Computed values

r2SCAN meta-GGA run on ordered Na0.75Li0.25F (#65) finished: effective mass of holes in the c direction = 6.5 m0, b-axis hole mass mh,b = 6.7 m0, hole mass along the a-axis = 6.8 m0
r2SCAN meta-GGA run on InMg2S6U (#146) finished: net magnetic moment μ = 0.10 μ_B/atom
r2SCAN meta-GGA run on Al3Ge2MnZr3 (#189) finished: ⟨q_Bader⟩(Zr) = 1.34 e, ⟨q_Bader⟩(Mn) = -2.81 e, ⟨q_Bader⟩(Al) = 1.11 e, ⟨q_Bader⟩(Ge) = -2.26 e
HSE06 hybrid DFT run on zircon-type hafnium silicate, Mn diffusing interstitially, q = +3, unpaired electrons: 4 finished: ΔEm ([0 0 1] direction) = 0.76 eV
r2SCAN meta-GGA run on AuGa12Y4 (#229) finished: ⟨q_Bader⟩(Y) = 1.56 e, ⟨q_Bader⟩(Au) = -1.08 e, ⟨q_Bader⟩(Ga) = -0.43 e
r2SCAN meta-GGA run on AlMnPt2 (#65) (remark: not the ground state) finished: Voigt-Reuss-Hill Poisson ratio ν_VRH = 0.309, vL (polycrystal) = 4.774 km s⁻¹, vt (polycrystal) = 2.508 km s⁻¹, Debye temperature ΘD from the average sound velocity = 341.7 K
r2SCAN meta-GGA run on CaMnFeC2 (I-4m2) finished: ⟨q_Bader⟩(Ca) = 1.42 e, ⟨q_Bader⟩(Mn) = 0.87 e, ⟨q_Bader⟩(Fe) = 0.54 e, ⟨q_Bader⟩(C) = -1.41 e
HSE06 hybrid DFT run on AsSeY (#139) finished: theoretical energy band gap = 0.00 eV
r²SCAN+rVV10 run on tin(II) chloride fluoride (#62) finished: specific heat at constant volume at 298 K = 0.405 J/(g K)
r²SCAN+rVV10 run on Nb (110) (Im-3m)/TeO2 (101) (P4_12_12), coincidence cell 2 (remark: this method failed a lab check: work of separation) finished: work per unit area to separate the interface into two free surfaces = 3.16 J/m²
r2SCAN meta-GGA run on HfZrO4 (Pc), Sr on Hf's site next to interstitial H, an ordered alloy finished: metastable (0/-1) acceptor level above the valence band = 0.26 eV, metastable (-2/-3) triple acceptor level above the valence band = 1.80 eV
MACE-MPA-0 (machine-learned potential) run on H2LuO2S2Y (#6) finished: formation energy per atom = -2.15 eV/atom
r²SCAN+rVV10 with HSE06 band edges run on CaIr2P2 (10-10) (P3_221) grown on SnO2 (110) (P4_2/mnm) finished: valence band step from SnO2 to CaIr2P2 = 3.16 eV, conduction band step from SnO2 to CaIr2P2 = 0.98 eV
r2SCAN meta-GGA run on SrTiSi2O7 (C2) finished: ratio of bulk to shear moduli (K/G) = 1.98, speed of sound (longitudinal) = 7.98 km s⁻¹, transverse acoustic velocity = 4.38 km s⁻¹, mean sound velocity vm = 4.88 km s⁻¹, Debye temp. = 637 K, minimum lattice thermal conductivity = 1.8 W m⁻¹ K⁻¹
r²SCAN+rVV10 run on spinel nickel germanate, under biaxial strain of -1% in the (001) plane finished: average volume per atom = 9.7 Å³/atom
r2SCAN meta-GGA run on HfSn2Zr2 (#127) finished: DOS at the Fermi level (SOC included) = 0.70 per eV per atom